Simulation summary

Crystal  Space group  Theory  Result
Cu2Se8Zn7  Imm2  DFT-r2SCAN  unit cell volume 745.6 Å³; number of formula units Z 2; volume per atom 21.93 Å³
Al2GaInP2Sb2  Pm  PET-MAD-S 1.6 (machine-learned potential)  unit-cell volume 207.1 Å³; number of atoms in the cell 8; volume per atom 25.88 Å³
S3SeZr2  P3m1  rev-vdW-DF2  unit cell volume 138.1 Å³; number of formula units Z 1; volume per atom 23.02 Å³
Li2NbS4V  Amm2  DFT-r2SCAN  unit cell volume 241.9 Å³; number of formula units Z 2